Calculated properties

HSE predicts that FePt5 (Cmmm) has a unit cell volume (Z = 2) of 178.4 Å³.